| compound | space group | functional | result |
|---|---|---|---|
| NaYOsH$_6$ | F$\bar{4}$3m, no. 216 | DFT-PBEsol | cell volume (Z = 4) 339.2 Å³; volume per atom 9.424 Å³ |
| AsCl$_9$ | C2/c, no. 15 | r2SCAN+D4 | cell volume 1226 Å³; number of formula units Z 4 |
| Ba4Sr5Ca4 | I4/m | DFT-r2SCAN | cell volume (Z = 2) 1434 Å³ |
| HfCoNi$_2$Si$_4$ | Pm, no. 6 | DFT-PBEsol | cell volume 102.8 Å³; number of formula units Z 1; volume per atom 12.84 Å³ |
| ScAlO$_3$ (scandium aluminate) | R32, no. 155 | rigid-ion Morse (force field) | cell volume (hexagonal axes, Z = 6) 303.0 Å³ |
| Ti$_6$Al$_2$N | Fm$\bar{3}$m, no. 225 | r2SCAN+D3(BJ) | cell volume (36 atoms) 533.7 Å³; volume per atom 14.83 Å³ |
| MnAl$_6$Pb$_2$ | P$\bar{6}$2m, no. 189 | DFT-PBEsol | cell volume (9 atoms) 172.7 Å³ |
| RuSi (ruthenium monosilicide) | P6$_3$/mmc, no. 194 | TM | cell volume 55.91 Å³; number of atoms in the cell 4 |